Simulation summary

- Al3Pt12Mo [P4/mmm]: r²SCAN mean Mo Bader volume 12.0 Å3, mean Pt Bader volume 17.5 Å3, mean Al Bader volume 5.4 Å3
- C8H9Cl2NO4 [P-1]: r2SCAN+rVV10 elastic modulus c45 2.3 GPa, elastic modulus c46 0.5 GPa, elastic modulus c56 0.2 GPa
- Sn3PtS8 [R-3m], at 600 K: r2SCAN+rVV10 lattice thermal conductivity κL 6.5 W/mK, lattice contribution to thermal conductivity in the isotopically pure limit 6.6 W/mK, κph with boundary scattering for 100 nm grains 4.2 W/mK, phonon thermal diffusivity Dph 3.6 mm²/s, CV per unit volume 1.79 MJ/(m³ K), heat-capacity-weighted relative anharmonic linewidth (% of phonon frequency) 2.6
- hafnium titanate [P2/c], (010) facet, top layer 2 O, then Hf: r²SCAN E_surf 0.78 J/m2
- delta-yttrium sulfide: r²SCAN E_form -2.40 eV atom⁻¹ [observed: formation enthalpy -1180 kJ/mol (298 K)]
- R3m NiS(02-21) on Pm-3m Fe4N(110): r2SCAN+rVV10 separation work 2.56 J/m2, shortest interatomic distance across the interface 2.25 Å, contact potential difference Φ(NiS) − Φ(Fe4N) 1.33 eV
- TiN(001)/V2C(111) (ζ-Fe2N type) interface: r2SCAN+rVV10 ideal work of separation (W_sep) 2.93 J/m2, adhesion work (no more than twice the surface energy of the metal) 2.93 J/m2, angle of contact 50.1 deg, interface spacing 1.65 Å
- HgCd4Se5 [R3m], at 8 GPa: optB88-vdW (remark: doubtful: the gap is so narrow that the bands may be crossed or inverted) theoretical bandgap 0.13 eV
- Ir3Cr [Pm-3m]: LAK net spin moment 0.32 μ_B/atom
- AlNiPtMg [F-43m], (110) facet, 12.8 Å film: GGA-PBEsol E_surf 1.41 J/m2
- VZnAgO4 [I-4], +0.8% biaxial strain in the (100) plane: HISS lowest optical phonon frequency at Γ (imaginary shown as negative) 65.89 cm⁻¹
- BiAg4Sb [F-43m]: r²SCAN E_form 0.15 eV atom⁻¹
- In2CuAu6 [P42/mnm], (001) facet, 6.0 Å film: GGA-PBEsol E_vac − EF 4.70 eV
- SnCoCa [P4/nmm]: r²SCAN (remark: without LO-TO splitting) ω_max(Γ) 211 cm⁻¹
- TiHfBa2O6 [P4mm], n-type conduction: r2SCAN + SOC Seebeck coefficient (1e+18 cm⁻³ doping, 600 K) -607 uV/K, Seebeck coefficient (1e+19 cm⁻³ doping, 600 K) -410 uV/K, Seebeck coefficient (1e+20 cm⁻³ doping, 600 K) -221 uV/K, Seebeck coefficient (1e+21 cm⁻³ doping, 600 K) -84 uV/K
- Ni9Y2Ca [R-3m]: r²SCAN plasma energy 2.91 eV, r.m.s. Fermi speed 2.58 ×10⁵ m/s, ρ0 × λ 16.3 ×10⁻¹⁶ Ω m², minimum plasma frequency 2.34 eV, largest principal plasma frequency 3.16 eV, electrical resistivity times electron mean free path (ρ·λ) for transport along the best axis 14.5 ×10⁻¹⁶ Ω m²
- Ru2CoV [P4/mmm]: r²SCAN plasma energy 5.46 eV, r.m.s. Fermi speed 3.94 ×10⁵ m/s, ρ0 × λ 7.13 ×10⁻¹⁶ Ω m², minimum plasma frequency 5.29 eV, largest principal plasma frequency 5.78 eV, electrical resistivity times electron mean free path (ρ·λ) for transport along the best axis 6.17 ×10⁻¹⁶ Ω m²
- Ir2RuNi2 [Immm]: r²SCAN plasma energy 5.91 eV, r.m.s. Fermi speed 3.74 ×10⁵ m/s, ρ0 × λ 5.83 ×10⁻¹⁶ Ω m², minimum plasma frequency 5.20 eV, largest principal plasma frequency 6.57 eV, electrical resistivity times electron mean free path (ρ·λ) for transport along the best axis 4.82 ×10⁻¹⁶ Ω m²
- orthorhombic LaTiO3 [Pnma], (100) surface, ending in 2 O over La: r²SCAN Ti magnetic moment (topmost sites, within atomic spheres) 0.40 Bohr magnetons
- CoSr2SbO6 [C2/m]: r2SCAN+U net spin moment 0.00 μ_B/atom
- NiLaO4 [P-1]: CHGNet 0.3.0 (machine-learned potential) lowest optical phonon frequency at Γ (imaginary shown as negative) 70.35 cm⁻¹
- Mo2TlO2Cl7 [Pmmn]: HSE theoretical bandgap 2.48 eV
- NaZnAsO4 [I-4]: GGA-PBEsol refractive index difference ne − no 0.013
- CdCuAgSiTe4 [I-4], +2% biaxial strain in the (110) plane: GGA-PBEsol E_strained − E_unstrained 5.989 meV atom⁻¹, half-trace of the in-plane stress tensor (compression negative) 1.651 GPa